- (110)-oriented alpha-Ta surface, Ta-terminated, with Ta beneath: DFT-r2SCAN surface relaxation Δz of the outer Ta atoms (relative to the slab center, outward positive) -0.10 angstrom
- InSbSe in Pm, H interstitial defect (Hᵢ), at the allowed chemical potentials that minimize its formation energy: r2SCAN+rVV10 with HSE06 band edges E_f(q = +1, EF = E_VBM) 0.94 eV, E_f(q = 0, EF = E_VBM) 1.89 eV, E_f(q = -1, EF = E_VBM) 2.41 eV